Simulation summary

r²SCAN+U+rVV10 gives CoCr2Br6 (Pnnm) a conventional cell volume (Z = 2) of 467.6 Å³. r²SCAN+rVV10 gives K2AgCuCl4 (Imma) a unit-cell volume of 825.9 Å³ and a number of formula units Z of 4.